Calculated properties

compound; symmetry; method; result
Ge4PrRh6; #187; r2SCAN; "energy above hull 0.0 meV/atom; states at Fermi level 0.35 per eV per atom; unenhanced Sommerfeld coefficient 9.1 mJ/(mol K²); density 10.12 g/cm³"
Pt4Rh5V4; #87; r2SCAN; "energy above hull 41 meV/atom; cohesive energy 5.76 eV/atom; states at Fermi level 0.81 per eV per atom; unenhanced Sommerfeld coefficient 24.8 mJ/(mol K²); density 13.68 g/cm³; formation energy with spin-orbit coupling -0.479 eV/atom"